Formula  Symmetry  Theory  Result
SOF9As  Pnma, orthorhombic  r2SCAN+rVV10  electron effective mass along a 0.96 mₑ; electron effective mass along b 1.0 mₑ; m_e* along c 1.1 mₑ
InHf3F15  R-3c  DFT (r2SCAN)  electron effective mass in the ab plane 2.7 mₑ; m_e* along c 1.5 mₑ
Ni5HfO4(BO3)2  Pnma  r2SCAN+U  electron effective mass along b 3.0 mₑ; electron effective mass along a 49 mₑ
Ca3P14  P21/c, monoclinic  DFT (r2SCAN)  electron effective mass m_e* at 2° from a 0.44 mₑ; electron effective mass along b 1.1 mₑ; effective electron mass at 2° to the ab-plane normal 2.3 mₑ